First-principles data

Compound, Symmetry, Theory, Remark, Result
C15 TaCo2, Fd-3m, r2SCAN, -, lowest optical-branch frequency at the BZ center (negative for an imaginary mode) 124.4 1/cm
TiRh₄Zn₃, "P4/mmm, tetragonal", r2SCAN, -, maximum ρλ over the transport axes 15.3 ×10⁻¹⁶ Ω m²
LaRhCu, "Imma, orthorhombic", r2SCAN, -, unscreened free-electron (Drude) plasma energy 3.27 eV; minimum Drude plasma frequency over polarization directions 3.12 eV; lowest bulk plasmon energy 11.98 eV; αs (opaque sample) 42 %; daylight transmission at 10 nm thickness 19 %; width of the energy range where the principal components of Re ε differ in sign 0.00 eV
ScAt₃, "Cmcm, orthorhombic", PET-MAD-S 1.6+D3(BJ) (machine-learned potential), doubtful: it relaxed to a cell whose proportions differ from the given one's by over 8%, lowest optical-branch frequency at the BZ center (negative for an imaginary mode) 18.69 1/cm
CrVO4-type InPO4, Cmcm, r2SCAN, without LO-TO splitting, ω_max(Γ) 1110 1/cm
Ca₄PdSe₆, "R-3c, rhombohedral", PBEsol, without LO-TO splitting, ω_max(Γ) 236 1/cm
Y₁₂Ni₆Pt, "Im-3, cubic", r2SCAN, -, Vzz at the Pt nucleus 0.00 ×10²¹ V/m²
K₂LiCoF₆, "Immm, orthorhombic", r²SCAN+U, -, bulk elastic modulus 56 GPa
AuSn₂As, "R-3m, rhombohedral", r2SCAN, -, volume 23.4 Å3/atom
Rb₂PtCl₆ (111)/InSe (0001) [P6₃/mmc], -, r²SCAN+rVV10, -, interfacial work of separation 0.223 J/m2; closest atomic contact across the interface 3.45 Å; interfacial dipole shift -0.212 eV
La₂PdPtCu, "P2₁/m, monoclinic", r2SCAN, -, Vzz at the Pd nucleus 13.0 ×10²¹ V/m²; Pd-site field-gradient asymmetry parameter 0.88; Pd NQCC (absolute value) 208 MHz; highest Pd NQR frequency 56.1 MHz; Vzz at the Cu nucleus 1.47 ×10²¹ V/m²; Cu-site field-gradient asymmetry parameter 0.37
VB/6H-SiC (0001), -, r²SCAN with HSE06 band edges, this method failed its lab check, electron Schottky barrier 1.08 eV; hole Schottky barrier 1.83 eV